Calculations on the (110) ZnMo₂O₄ surface [Fd-3m, no. 227] (outermost layer MoO₁.₅ (out of MoO₂), subsurface ZnMoO₂, from the bulk band edges) with r2SCAN+U yield a surface electron affinity of 2.06 eV. Calculations on the (001) Pb₅Se₄Te surface [I4/mmm, no. 139] (15.4 Å thin film) with BEEF-vdW yield a surface electron affinity of 4.06 eV. Calculations on the (001) surface of CdAs2 [P41212] (15.4 Å film) with r2SCAN yield a surface electron affinity of 3.37 eV. With HSE06, we obtain for the (010) BaGdAuSe₃ surface [Cmcm, no. 63] (outermost layer half a layer of Ba, subsurface 2 Se, from the bulk band edges) a surface electron affinity of 0.95 eV. With r2SCAN+U, we obtain for the (11-1) Na₂Mn(SO₄)₂ surface [C2/c, no. 15] (outermost layer half a layer of O, subsurface MnO₃, from the bulk band edges) a surface electron affinity of 2.07 eV. Calculations on the (10-1) surface of α-SrSiO3 [C2/c] (ending in O over Sr, from the bulk band edges) with HSE06 yield a surface electron affinity of 1.58 eV. Calculations on the (11-20) In₇Se₁₀ surface [R32, no. 155] (outermost layer 2 Se, subsurface 2 In, from the bulk band edges) with r2SCAN+rVV10 yield a surface electron affinity of 4.83 eV. With r2SCAN+rVV10, we obtain for the (121) surface of C10H12Br10S8 [P-1] (ending in H over H and C3H2S4Br4, from the bulk band edges) a surface electron affinity of 4.25 eV. With HSE06, we obtain for the (010) surface of open-framework Si (Si24) [Cmcm] (ending in half a plane of Si over Si, from the bulk band edges) a surface electron affinity of 3.73 eV. Experiment gives Si (Fd-3m) a surface electron affinity of 4.05 eV (bulk). Calculations on the (010) Ag₂SiSeTe₂ surface [Cmc2₁, no. 36] (3.7 Å thin film) with LDA yield a surface electron affinity of 3.96 eV. With HSE06, we obtain for the (11-22) SrCoRuO₆ surface [P312, no. 149] (outermost layer O, subsurface 2 O, from the bulk band edges) a surface electron affinity of 5.95 eV. Calculations on the (110) BaSrSi surface [F-43m, no. 216] (5.5 Å thin film) with LDA yield a surface electron affinity of 1.20 eV. With HSE06, we obtain for the (010) BaSn₂S₅ surface [Pccn, no. 56] (outermost layer BaS, subsurface S, from the bulk band edges) a surface electron affinity of 2.73 eV. With LDA, we obtain for a sheet of NaSnBr3 an electron affinity of 4.36 eV. With r2SCAN, we obtain for the (010) CuCo₃(PO₄)₄ surface [Pm, no. 6] (outermost layer O, subsurface O and CuCoP₂O₄, from the bulk band edges) a surface electron affinity of 7.92 eV. With r2SCAN+rVV10, we obtain for the (10-1) surface of Ba2SiTe4 [P21/m] (ending in Ba over Te, from the bulk band edges) a surface electron affinity of 2.75 eV.